* InVO5P (space group P-1, triclinic): r2SCAN+U calculated band gap 1.58 eV
* V4O3F5 (space group Cm): hybrid DFT (HSE06) calculated band gap 0.94 eV